Simulation summary

## CsGa3S5 (space group P21/c)
r²SCAN+rVV10 results
44 component of the elastic stiffness tensor in Voigt notation: 17.7 GPa
55 component of the elastic stiffness tensor in Voigt notation: 12.0 GPa
66 component of the elastic stiffness tensor in Voigt notation: 13.6 GPa
15 component of the elastic stiffness tensor in Voigt notation: 0.0 GPa
25 component of the elastic stiffness tensor in Voigt notation: -1.3 GPa
35 component of the elastic stiffness tensor in Voigt notation: -0.8 GPa

## FePd4Au (space group Pmmm)
DFT-r2SCAN results
44 component of the elastic stiffness tensor in Voigt notation: 75.7 GPa
55 component of the elastic stiffness tensor in Voigt notation: 23.7 GPa
66 component of the elastic stiffness tensor in Voigt notation: 81.7 GPa

## Ba2CuZn2 (space group C2/m)
DFT-r2SCAN results
11 component of the elastic stiffness tensor in Voigt notation: 33.8 GPa
12 component of the elastic stiffness tensor in Voigt notation: 20.9 GPa
13 component of the elastic stiffness tensor in Voigt notation: 20.0 GPa
22 component of the elastic stiffness tensor in Voigt notation: 39.2 GPa
23 component of the elastic stiffness tensor in Voigt notation: 21.1 GPa
33 component of the elastic stiffness tensor in Voigt notation: 36.9 GPa

## Ti2Mo2Ni (space group I4/mmm)
DFT-r2SCAN results
11 component of the elastic stiffness tensor in Voigt notation: 357 GPa
12 component of the elastic stiffness tensor in Voigt notation: 131 GPa
13 component of the elastic stiffness tensor in Voigt notation: 113 GPa
33 component of the elastic stiffness tensor in Voigt notation: 332 GPa
44 component of the elastic stiffness tensor in Voigt notation: 74.0 GPa
66 component of the elastic stiffness tensor in Voigt notation: 74.4 GPa

## La2(CN2)3 (space group C2/m)
DFT-r2SCAN results
11 component of the elastic stiffness tensor in Voigt notation: 123 GPa
12 component of the elastic stiffness tensor in Voigt notation: 50.1 GPa
13 component of the elastic stiffness tensor in Voigt notation: 65.8 GPa
22 component of the elastic stiffness tensor in Voigt notation: 112 GPa
23 component of the elastic stiffness tensor in Voigt notation: 67.8 GPa
33 component of the elastic stiffness tensor in Voigt notation: 283 GPa

## LiZnAlF6 (space group P-31c)
DFT-r2SCAN results
11 component of the elastic stiffness tensor in Voigt notation: 136 GPa
12 component of the elastic stiffness tensor in Voigt notation: 64.1 GPa
13 component of the elastic stiffness tensor in Voigt notation: 25.0 GPa
33 component of the elastic stiffness tensor in Voigt notation: 73.9 GPa
44 component of the elastic stiffness tensor in Voigt notation: 23.4 GPa
15 component of the elastic stiffness tensor in Voigt notation: -6.9 GPa

## La3In4Ga2 (space group C2/m)
DFT-r2SCAN results
44 component of the elastic stiffness tensor in Voigt notation: 36.6 GPa
55 component of the elastic stiffness tensor in Voigt notation: 32.2 GPa
66 component of the elastic stiffness tensor in Voigt notation: 55.2 GPa
15 component of the elastic stiffness tensor in Voigt notation: -10.9 GPa
25 component of the elastic stiffness tensor in Voigt notation: -3.3 GPa
35 component of the elastic stiffness tensor in Voigt notation: -16.2 GPa

## KBi(C2O4)2·5H2O (space group Fdd2)
r²SCAN+rVV10 results
44 component of the elastic stiffness tensor in Voigt notation: 24.6 GPa
55 component of the elastic stiffness tensor in Voigt notation: 6.1 GPa
66 component of the elastic stiffness tensor in Voigt notation: 8.4 GPa

## Bi4MnFe3O12 (space group P1)
r²SCAN+U results
24 component of the elastic stiffness tensor in Voigt notation: -35.1 GPa
25 component of the elastic stiffness tensor in Voigt notation: 20.8 GPa
26 component of the elastic stiffness tensor in Voigt notation: 16.5 GPa
34 component of the elastic stiffness tensor in Voigt notation: -14.1 GPa
35 component of the elastic stiffness tensor in Voigt notation: 14.1 GPa
36 component of the elastic stiffness tensor in Voigt notation: 19.8 GPa

## Mn2Ni3Si (space group P63/mmc)
DFT-r2SCAN results
11 component of the elastic stiffness tensor in Voigt notation: 307 GPa
12 component of the elastic stiffness tensor in Voigt notation: 88.4 GPa
13 component of the elastic stiffness tensor in Voigt notation: 90.6 GPa
33 component of the elastic stiffness tensor in Voigt notation: 360 GPa
44 component of the elastic stiffness tensor in Voigt notation: 89.8 GPa

## TiRh5Zn4 (space group P4/mmm)
DFT-r2SCAN results
11 component of the elastic stiffness tensor in Voigt notation: 280 GPa
12 component of the elastic stiffness tensor in Voigt notation: 165 GPa
13 component of the elastic stiffness tensor in Voigt notation: 154 GPa
33 component of the elastic stiffness tensor in Voigt notation: 282 GPa
44 component of the elastic stiffness tensor in Voigt notation: 97.7 GPa
66 component of the elastic stiffness tensor in Voigt notation: 113 GPa

## K2CaCdP2 (space group Ibam)
r²SCAN+rVV10 results
11 component of the elastic stiffness tensor in Voigt notation: 58.4 GPa
12 component of the elastic stiffness tensor in Voigt notation: 21.0 GPa
13 component of the elastic stiffness tensor in Voigt notation: 12.3 GPa
22 component of the elastic stiffness tensor in Voigt notation: 49.9 GPa
23 component of the elastic stiffness tensor in Voigt notation: 22.4 GPa
33 component of the elastic stiffness tensor in Voigt notation: 53.7 GPa

## Pd13Ga5 (space group C2/m)
DFT-r2SCAN results
44 component of the elastic stiffness tensor in Voigt notation: 70.8 GPa
55 component of the elastic stiffness tensor in Voigt notation: 38.2 GPa
66 component of the elastic stiffness tensor in Voigt notation: 62.3 GPa
15 component of the elastic stiffness tensor in Voigt notation: 7.4 GPa
25 component of the elastic stiffness tensor in Voigt notation: 5.7 GPa
35 component of the elastic stiffness tensor in Voigt notation: -5.8 GPa

## ordered ZrAs0.5P0.5 (space group P63/mmc)
DFT-r2SCAN results
11 component of the elastic stiffness tensor in Voigt notation: 210 GPa
12 component of the elastic stiffness tensor in Voigt notation: 87.8 GPa
13 component of the elastic stiffness tensor in Voigt notation: 95.3 GPa
33 component of the elastic stiffness tensor in Voigt notation: 244 GPa
44 component of the elastic stiffness tensor in Voigt notation: 122 GPa

## Cu2AgAu2Ga2 (space group C2/m)
DFT-r2SCAN results
11 component of the elastic stiffness tensor in Voigt notation: 178 GPa
12 component of the elastic stiffness tensor in Voigt notation: 123 GPa
13 component of the elastic stiffness tensor in Voigt notation: 109 GPa
22 component of the elastic stiffness tensor in Voigt notation: 109 GPa
23 component of the elastic stiffness tensor in Voigt notation: 108 GPa
33 component of the elastic stiffness tensor in Voigt notation: 124 GPa

## Y2SbSe (space group Pmmn)
r²SCAN+rVV10 results
11 component of the elastic stiffness tensor in Voigt notation: 130 GPa
12 component of the elastic stiffness tensor in Voigt notation: 19.5 GPa
13 component of the elastic stiffness tensor in Voigt notation: 71.2 GPa
22 component of the elastic stiffness tensor in Voigt notation: 183 GPa
23 component of the elastic stiffness tensor in Voigt notation: 19.1 GPa
33 component of the elastic stiffness tensor in Voigt notation: 133 GPa

## HfTiZn17 (space group R3m)
DFT-r2SCAN results
11 component of the elastic stiffness tensor in Voigt notation: 190 GPa
12 component of the elastic stiffness tensor in Voigt notation: 69.2 GPa
13 component of the elastic stiffness tensor in Voigt notation: 57.6 GPa
33 component of the elastic stiffness tensor in Voigt notation: 194 GPa
44 component of the elastic stiffness tensor in Voigt notation: 63.5 GPa
14 component of the elastic stiffness tensor in Voigt notation: -2.2 GPa

## La2Rh2PdSi3 (space group Amm2)
DFT-r2SCAN results
11 component of the elastic stiffness tensor in Voigt notation: 213 GPa
12 component of the elastic stiffness tensor in Voigt notation: 93.0 GPa
13 component of the elastic stiffness tensor in Voigt notation: 97.2 GPa
22 component of the elastic stiffness tensor in Voigt notation: 200 GPa
23 component of the elastic stiffness tensor in Voigt notation: 85.6 GPa
33 component of the elastic stiffness tensor in Voigt notation: 200 GPa

## L12 LaPb3 (space group Pm-3m)
DFT-r2SCAN results
11 component of the elastic stiffness tensor in Voigt notation: 65.3 GPa
12 component of the elastic stiffness tensor in Voigt notation: 45.7 GPa
44 component of the elastic stiffness tensor in Voigt notation: 26.5 GPa

## Rb4RhGeCl12 (space group P4/mmm)
r²SCAN+rVV10 results
11 component of the elastic stiffness tensor in Voigt notation: 34.2 GPa
12 component of the elastic stiffness tensor in Voigt notation: 4.9 GPa
13 component of the elastic stiffness tensor in Voigt notation: 15.5 GPa
33 component of the elastic stiffness tensor in Voigt notation: 29.7 GPa
44 component of the elastic stiffness tensor in Voigt notation: 13.0 GPa
66 component of the elastic stiffness tensor in Voigt notation: 6.4 GPa

## Na5P3O10·6H2O (space group P-1)
r²SCAN+rVV10 results
24 component of the elastic stiffness tensor in Voigt notation: -1.5 GPa
25 component of the elastic stiffness tensor in Voigt notation: 2.9 GPa
26 component of the elastic stiffness tensor in Voigt notation: 1.2 GPa
34 component of the elastic stiffness tensor in Voigt notation: 1.8 GPa
35 component of the elastic stiffness tensor in Voigt notation: 4.5 GPa
36 component of the elastic stiffness tensor in Voigt notation: -0.1 GPa

## In3Se2S2 (space group C2/m)
DFT-r2SCAN results
46 component of the elastic stiffness tensor in Voigt notation: 3.0 GPa

## LaCo3Si2 (space group P6/mmm)
DFT-r2SCAN results
11 component of the elastic stiffness tensor in Voigt notation: 280 GPa
12 component of the elastic stiffness tensor in Voigt notation: 82.7 GPa
13 component of the elastic stiffness tensor in Voigt notation: 111 GPa
33 component of the elastic stiffness tensor in Voigt notation: 311 GPa
44 component of the elastic stiffness tensor in Voigt notation: 103 GPa

## Sr2YGaCr2O7 (space group Ima2)
r²SCAN+U results
44 component of the elastic stiffness tensor in Voigt notation: 92.6 GPa
55 component of the elastic stiffness tensor in Voigt notation: 53.1 GPa
66 component of the elastic stiffness tensor in Voigt notation: 56.1 GPa

## BiNiO3 (space group R3)
r²SCAN+U results
15 component of the elastic stiffness tensor in Voigt notation: -1.1 GPa

## Mg4FeO5 (space group P-1)
r²SCAN+U results
44 component of the elastic stiffness tensor in Voigt notation: 117 GPa
55 component of the elastic stiffness tensor in Voigt notation: 118 GPa
66 component of the elastic stiffness tensor in Voigt notation: 104 GPa
14 component of the elastic stiffness tensor in Voigt notation: -9.6 GPa
15 component of the elastic stiffness tensor in Voigt notation: -5.0 GPa
16 component of the elastic stiffness tensor in Voigt notation: -12.0 GPa

## LaScZnGa (space group F-43m)
DFT-r2SCAN results
11 component of the elastic stiffness tensor in Voigt notation: 95.7 GPa
12 component of the elastic stiffness tensor in Voigt notation: 49.7 GPa
44 component of the elastic stiffness tensor in Voigt notation: 52.7 GPa

## NaVSi2O6 (space group C2/c)
r²SCAN+U results
44 component of the elastic stiffness tensor in Voigt notation: 69.4 GPa
55 component of the elastic stiffness tensor in Voigt notation: 52.1 GPa
66 component of the elastic stiffness tensor in Voigt notation: 99.4 GPa
15 component of the elastic stiffness tensor in Voigt notation: 12.4 GPa
25 component of the elastic stiffness tensor in Voigt notation: 15.1 GPa
35 component of the elastic stiffness tensor in Voigt notation: 15.7 GPa

## Er2Zn(SO4)2(TeO3)2 (space group P-1)
DFT-r2SCAN results
24 component of the elastic stiffness tensor in Voigt notation: 0.4 GPa
25 component of the elastic stiffness tensor in Voigt notation: -9.5 GPa
26 component of the elastic stiffness tensor in Voigt notation: -3.2 GPa
34 component of the elastic stiffness tensor in Voigt notation: 7.8 GPa
35 component of the elastic stiffness tensor in Voigt notation: -0.9 GPa
36 component of the elastic stiffness tensor in Voigt notation: 11.3 GPa

## Y8Ge3BiTe4 (space group R-3m)
r²SCAN+rVV10 results
11 component of the elastic stiffness tensor in Voigt notation: 123 GPa
12 component of the elastic stiffness tensor in Voigt notation: 33.1 GPa
13 component of the elastic stiffness tensor in Voigt notation: 43.3 GPa
33 component of the elastic stiffness tensor in Voigt notation: 107 GPa
44 component of the elastic stiffness tensor in Voigt notation: 53.8 GPa
14 component of the elastic stiffness tensor in Voigt notation: -16.7 GPa

## NiPt5Se12 (space group C2/m)
r²SCAN+rVV10 results
46 component of the elastic stiffness tensor in Voigt notation: -6.0 GPa

## Gd3SbO3 (space group C2/m)
DFT-r2SCAN results
46 component of the elastic stiffness tensor in Voigt notation: 2.1 GPa